DFT results

MgAs2Te4 [R-3m]; r2SCAN+rVV10; χ (monolayer) 4.12 eV; layer thickness between outermost atomic planes 10.27 Å; monolayer strain on release from the crystal -0.3 %; d_interlayer (bulk) 13.38 Å; minimum interatomic separation between neighbouring layers 3.93 Å
monoclinic Mn(H2PO4)2·2H2O [P2_1/c, no. 14]; r2SCAN+U+rVV10; χ (monolayer) 1.17 eV; layer thickness between outermost atomic planes 5.20 Å; d_interlayer (bulk) 4.34 Å; minimum interatomic separation between neighbouring layers 1.63 Å